Calculated properties

crystal  space group  method  atomic volume [A^3/atom]
Be2Pd3Sr  #191  DFT (r2SCAN)  15.7